Simulation summary

[hybrid DFT (HSE06)] CaPt₂Ga₂ in P4/nmm, no. 129, neutral calcium monovacancy (V_Ca), 30-atom cell, from the pure elements (remark: doubtful: it includes the strain energy of another functional's geometry): formation enthalpy = 3.2 eV
[r2SCAN+SOC] In₂Ga₂S₃Te in Pm, no. 6, neutral native indium interstitial (Inᵢ), 32-atom cell, from the pure elements: formation enthalpy = 1.9 eV
[DFT-LDA] Pb6S2Se3Te in P-3m1, neutral Te-on-S antisite, 48-atom cell, from the pure elements (remark: doubtful: it includes the strain energy of another functional's geometry): formation enthalpy = 0.3 eV
[DFT (r2SCAN)] MgCdGe₂P₄ in I4̄, no. 82, neutral magnesium monovacancy (V_Mg), Mg-rich: formation enthalpy = 4.2 eV
[DFT (r2SCAN)] Mg₆Cu₁₆Si₇ in Fm3̄m, no. 225, neutral magnesium monovacancy (V_Mg), Mg-rich: formation enthalpy = 1.5 eV
[DFT-LDA] Cr₄SnSe₈ in R3̄m, no. 166, neutral selenium monovacancy (V_Se) (site 2 of 2), 26-atom cell, from the pure elements (remark: doubtful: it includes the strain energy of another functional's geometry): formation enthalpy = 1.8 eV
[PET-OMat-S (machine-learned potential)] MoBr₃ in Pmmn, no. 59, neutral molybdenum monovacancy (V_Mo), 32-atom cell, Br-rich (remark: doubtful: it includes the strain energy of another functional's geometry): formation enthalpy = -1.9 eV
[DFT (r2SCAN)] La₃Mg₂Au₃Tl in Amm2, no. 38, neutral lanthanum monovacancy (V_La), site 2a at 0 0 0, La-rich: formation enthalpy = 2.7 eV